compound, symmetry, case, theory, result
SrSiF6, R-3m, -, "r²SCAN, fully quasi-harmonic", orientationally averaged coefficient of linear thermal expansion αL at room temperature from fully quasiharmonic r²SCAN calculations 26.4 10⁻⁶/K
NaSbF6, Fm-3m, +3% uniaxial strain along [111], DFT (PBEsol), strain-induced change in total energy 0.196 meV per atom; longitudinal stress in uniaxial tension (+) or compression (−) 0.277 GPa